At the PBEsol level, tetragonal Sr$_2$Pd$_3$ZnGe$_4$ (space group P$\bar{4}$m2, #115) shows a unit cell volume (10 atoms) of 193.8 Å³.